| Formula | Symmetry | Functional | Mean interband ε2 from 800 to 2500 nm |
|---|---|---|---|
| Tb2Al3Ge4 | Cmce | r²SCAN | 42 |
| SrIn2Sn2 | I4/mmm | r²SCAN | 9.8 |